At the PET-OMAD-S (machine-learned potential) level, tetragonal HfGeS (space group P4/nmm, No. 129) shows a mean linear thermal expansion coefficient at 300 K of 8.949 10⁻⁶/K, a mean Grüneisen parameter at 300 K of 1.562, a heat capacity at constant pressure at 300 K of 70.05 J/(mol K) and an entropy at 298.15 K of 91.35 J/(mol K).
According to PBEsol, B1 YSb has a mean linear thermal expansion coefficient at 300 K of 10.36 10⁻⁶/K, a mean Grüneisen parameter at 300 K of 1.447, a heat capacity at constant pressure at 300 K of 49.14 J/(mol K) and an entropy at 298.15 K of 78.82 J/(mol K).
At the PBEsol level, cubic Sr3BaO4 (space group Pm-3m, No. 221) shows a mean linear thermal expansion coefficient at 300 K of 14.10 10⁻⁶/K, a mean Grüneisen parameter at 300 K of 1.771, a heat capacity at constant pressure at 300 K of 186.96 J/(mol K) and an entropy at 298.15 K of 244.08 J/(mol K).
At the PBEsol level, zinc-blende MgSe (space group F-43m, No. 216) shows a mean linear thermal expansion coefficient at 300 K of 4.792 10⁻⁶/K, a mean Grüneisen parameter at 300 K of 0.474, a heat capacity at constant pressure at 300 K of 46.06 J/(mol K) and an entropy at 298.15 K of 66.18 J/(mol K). Experimentally, MgSe (phase not stated) has a standard entropy of 62.8 J/(mol K) (298 K). Experimentally, MgSe (rock salt, Fm-3m) has a heat capacity of 47.98 J/(mol K) (298 K).